## ZrTi2W3N6 (space group P3m1)
DFT (PBEsol) results
unit cell volume: 121.1 Å³
number of atoms in the cell: 12

## hexagonal thallium scandium sulfide (TlScS2) (space group #194)
DFT (r2SCAN) results
unit cell volume (8 atoms): 185.6 Å³
volume per atom: 23.20 Å³

## Ni3Zn4 (space group P63/m)
DFT (r2SCAN) results
unit cell volume (Z = 2): 167.2 Å³
volume per atom: 11.94 Å³

## Pd7Ge (space group Fm-3m)
AM05 results
unit cell volume: 461.8 Å³
number of formula units Z: 4